VCrAlC in P-6m2 was studied in DFT (r2SCAN), where its density of states at the Fermi level equals 0.43 per eV per atom.
SrSi6 in No. 63 was studied in DFT (r2SCAN), where its density of states at the Fermi level equals 0.26 per eV per atom.
ZnInSb2 in No. 122 was studied in r2SCAN+rVV10, where its density of states at the Fermi level equals 0.55 per eV per atom.
Within DFT (r2SCAN), Pt5CdAs in P4/mmm is found to have a density of states at the Fermi level of 0.41 per eV per atom.
Within DFT (r2SCAN), Pd6AlSn2 in No. 189 is found to have a density of states at the Fermi level of 0.33 per eV per atom.
Hf2CuIn in No. 123 was studied in DFT (r2SCAN), where its density of states at the Fermi level equals 0.61 per eV per atom.
Ca2Cu2In in No. 15 was studied in DFT (r2SCAN), where its density of states at the Fermi level equals 0.60 per eV per atom.
Ca3NiPd in No. 11 was studied in DFT (r2SCAN), where its density of states at the Fermi level equals 0.50 per eV per atom.
CoNiP in No. 129 was studied in DFT (r2SCAN), where its density of states at the Fermi level equals 0.14 per eV per atom.
TiMn2As4 in No. 12 was studied in DFT (r2SCAN), where its density of states at the Fermi level equals 0.42 per eV per atom.
Within DFT (r2SCAN), LaMgAg2 in R-3m is found to have a density of states at the Fermi level of 0.81 per eV per atom.
Y3CuSn3 in C2/m was studied in DFT (r2SCAN), where its density of states at the Fermi level equals 0.44 per eV per atom.
Within r2SCAN+rVV10, Ba3Ge2Bi2 in No. 71 is found to have a density of states at the Fermi level of 0.42 per eV per atom.
CaMgAg6 in Pmm2 was studied in DFT (r2SCAN), where its density of states at the Fermi level equals 0.31 per eV per atom.
Within DFT (r2SCAN), Fe2Rh3Cu in No. 123 is found to have a density of states at the Fermi level of 0.40 per eV per atom.
Ti3Ir2Ga3 in P-62m was studied in DFT (r2SCAN), where its density of states at the Fermi level equals 0.27 per eV per atom.
TiNb3S6 in No. 182 was studied in DFT (r2SCAN), where its density of states at the Fermi level equals 0.033 per eV per atom.
Ag2Au8Ga in No. 12 was studied in DFT (r2SCAN), where its density of states at the Fermi level equals 0.27 per eV per atom.
Within DFT (r2SCAN), SrAu2GaAl in No. 129 is found to have a density of states at the Fermi level of 0.42 per eV per atom.
Sn3SbTe4 in I4/mmm was studied in r2SCAN+rVV10, where its density of states at the Fermi level equals 0.32 per eV per atom.
Within DFT (r2SCAN), Mo5NiRh6 in Immm is found to have a density of states at the Fermi level of 0.64 per eV per atom.
HfZr2Pt in Imm2 was studied in DFT (r2SCAN), where its density of states at the Fermi level equals 1.01 per eV per atom.
Within DFT (r2SCAN), Ca3AuIn3Si2 in No. 189 is found to have a density of states at the Fermi level of 0.15 per eV per atom.
Hf3CS3 in No. 11 was studied in DFT (r2SCAN), where its density of states at the Fermi level equals 0.19 per eV per atom.